compound & symmetry & functional & result \\
\hline
hexagonal Mo$_6$Tl$_2$Te$_3$S$_3$ & P$\bar{6}$ & r2SCAN & cell volume V 343.0 Å³; number of atoms in the cell 14; volume per atom 24.50 Å³ \\
monoclinic Bi$_3$Au$_2$ & P2$_1$/m & r2SCAN+rVV10 & unit-cell volume (Z = 2) 277.9 Å³ \\
rhombohedral HgCa$_2$I$_4$ & R$\bar{3}$m & LDA & unit-cell volume (hexagonal axes, 21 atoms) 753.9 Å³ \\
tetragonal Pt$_4$Ti$_2$HfSb$_4$ & I$\bar{4}$2m & r2SCAN & volume of the unit cell 482.0 Å³; number of formula units Z 2; volume per atom 21.91 Å³ \\
orthorhombic Al$_4$SrBaGe$_4$ & Cmmm & SOGGA11 & cell volume V 486.9 Å³; number of formula units Z 2 \\
monoclinic BaTi$_2$O$_5$ (barium dititanate) & C2 & PBEsol & unit-cell volume (48 atoms) 606.4 Å³; volume per atom 12.63 Å³ \\
tetragonal SnHgSeTe & P4/mmm & PET-MAD-S 1.6 (machine-learned potential) & conventional cell volume (4 atoms) 111.6 Å³ \\
fcc rhodium & - & r2SCAN & cell volume 55.07 Å³; number of atoms in the cell 4 \\
Cd3SSeTe & Imm2 & LDA & cell volume V 336.4 Å³; number of atoms in the cell 12 \\
tetragonal AlAg$_2$BaTe$_4$ & I$\bar{4}$2m & PBEsol & volume of the conventional unit cell (16 atoms) 486.5 Å³ \\
Ti2NiPt & Pmm2 & r2SCAN & volume of the conventional unit cell 58.12 Å³; number of formula units Z 1 \\
orthorhombic La$_4$N$_2$S$_3$ & Pnnm & r2SCAN+rVV10 & unit-cell volume (Z = 2) 419.4 Å³ \\
monoclinic Al$_4$Ga$_3$Ti$_2$ & C2/m & r2SCAN & conventional cell volume 283.5 Å³; number of atoms in the cell 18 \\
hexagonal Co$_4$SiGe & P$\bar{6}$m2 & PET-OMat-S (machine-learned potential) & unit-cell volume 66.86 Å³; number of formula units Z 1; volume per atom 11.14 Å³ \\
Mg3CdO4 & P-6m2 & r2SCAN & volume of the unit cell 99.10 Å³; number of formula units Z 1 \\
monoclinic Al$_3$Ti$_6$CN$_2$ & Cm & r2SCAN+D3(BJ) & conventional cell volume 314.5 Å³; number of atoms in the cell 24; volume per atom 13.10 Å³ \\
TbNi2Ge2 & I4/mmm & PBEsol & cell volume V 156.1 Å³; number of formula units Z 2 \\
Ca3AgMg2 & P4/mmm & MACE-MPA-0 (machine-learned potential) & conventional cell volume (Z = 1) 176.0 Å³ \\
L12 Pt$_3$Cr & Pm$\bar{3}$m & WC & conventional cell volume 58.19 Å³; number of formula units Z 1 \\
monoclinic Nb$_3$ZrSi$_4$ & Pm & PET-MAD-S 1.6 (machine-learned potential) & unit-cell volume (Z = 1) 126.1 Å³ \\
rhombohedral Ta$_2$NbTi$_2$C$_5$ & R3m & PET-OMat-S (machine-learned potential) & unit cell volume (hexagonal axes, 30 atoms) 326.4 Å³; volume per atom 10.88 Å³ \\
tetragonal Sn$_2$Ni$_9$Eu & P4/mbm & PBE+U & volume of the unit cell (Z = 2) 333.4 Å³ \\
orthorhombic Cs$_2$MnO$_4$ (cesium manganate) & Cmc2$_1$ & r2SCAN+U & unit-cell volume (Z = 4) 599.8 Å³ \\
monoclinic Zr$_4$Se$_7$S & Cm & rVV10 & cell volume 625.6 Å³; number of atoms in the cell 24; volume per atom 26.07 Å³ \\